{"formula": "Ag₃Sc", "sg": "Pm-3n, cubic", "xc": "r2SCAN", "reflectivity (450 nm) [%]": 44, "reflectivity (550 nm) [%]": 64, "reflectivity (633 nm) [%]": 67, "reflectivity (650 nm) [%]": 67}
{"formula": "Zr₂CBr₂ MXene", "xc": "r2SCAN+D4", "computed electronic band gap [eV]": 0.00}
{"formula": "Ta₂RuO₇F", "sg": "Cmmm, orthorhombic", "xc": "r2SCAN", "net spin moment [μB/atom]": 0.00}
{"formula": "NiAs-type NiS", "xc": "PBE0", "G (polycrystalline average) [GPa]": 53.0, "Young's modulus (isotropic average) [GPa]": 137, "polycrystalline Poisson's ratio ν": 0.291, "second-order elastic constant C11 [GPa]": 189, "second-order elastic constant C12 [GPa]": 76.6, "second-order elastic constant C13 [GPa]": 66.6}
{"formula": "Nb6OsPd", "sg": "Pm-3", "case": "(312) surface", "xc": "r2SCAN", "E_surf [J/m2]": 2.69}
{"formula": "SnSi₂", "sg": "Pm, monoclinic", "case": "neutral tin vacancy (site 1 of 4), 24-atom supercell, Sn-rich conditions", "xc": "optB88-vdW", "E_f [eV]": 1.65}
{"formula": "zinc-blende BP", "sg": "F-43m", "case": "+2% uniaxial strain along [110]", "xc": "PBEsol", "computed electronic band gap [eV]": 0.88, "experiment": "unstrained BP (zinc blende, F-43m): band gap = 2.0 eV"}
{"formula": "SrF₂(111) grown on Rh(111)", "xc": "r2SCAN+rVV10", "remark": "this method missed its lab check", "bulk static εzz of the film material (z along the film normal)": 6.49, "electronic contribution to the film material's bulk dielectric constant along the normal": 2.18}